formula	symmetry	case	expt.	method	remark	result
AlB2-type ZrB2	P6/mmm	-2.4% biaxial strain in the (11-20) plane	-	DFT (PBEsol)	-	lowest ω_opt(Γ) (< 0 if imaginary) 476.7 1/cm; electron-phonon coupling strength λ 0.110; mean free path l_e of conduction electrons at room temperature 57.58 nm
2H-molybdenum disulfide	P63/mmc	-	density = 5.06 g/cm³ (hexagonal, molybdenite, 288 K), cohesive energy = 1488.1 kJ/mol (molybdenite-2H, 298 K, enthalpy of atomisation from thermochemical data)	r²SCAN+rVV10	-	calculated density 4.90 g/cm^3; energy relative to competing phases -259 meV/atom; cohesive energy per atom 5.04 eV atom⁻¹
CdPb2S3	P-3m1	-	-	DFT (LDA)	doubtful	mean high-frequency relative permittivity 15.47; polarization-averaged long-wavelength refractive index 3.933
Ge2AsP3	Pnma	-	-	HSE06 with spin-orbit coupling	-	calculated band gap 1.65 eV